{"formula": "RbBe2(BO3)F2", "sg": "R32", "xc": "DFT-r2SCAN", "unit cell volume (hexagonal axes, 27 atoms) [Å³]": 337.2}
{"formula": "Heusler FeCo2Ge", "sg": "Fm-3m, no. 225", "xc": "DFT-HSE06", "conventional cell volume (16 atoms) [Å³]": 187.0, "volume per atom [Å³]": 11.69}